At the r2SCAN with HSE06 band edges level, the Zr$_{\mathrm{Y}}$ defect in YScO$_3$ (yttrium orthoscandate) (Pnma, No. 62) shows a trap level E$_t$ − E$_v$ (2−/3−) of 5.85 eV and a trap depth E$_c$ − E$_t$ (2−/3−) of 0.48 eV.